First-principles data

DFT-LDA predicts that Co₂NiSi₆ [P3̄m1, #164] has a unit cell volume (Z = 1) of 111.6 Å³ and a volume per atom of 12.40 Å³. HSE06+D3 gives ScMgAsSe [P4/mmm, #123] a unit cell volume of 78.24 Å³ and a number of formula units Z of 1.